Simulation summary

Compound & Symmetry & Method & Result \\
\hline
GdFeO3-type BiMnO$_3$ & - & r2SCAN+U+rVV10 & unit cell volume 240.6 Å³; number of formula units Z 4 \\
WMo$_2$Si$_6$ (tungsten molybdenum silicide) & C222 & SevenNet-0 (machine-learned potential) & unit cell volume 244.5 Å³; number of atoms in the cell 18 \\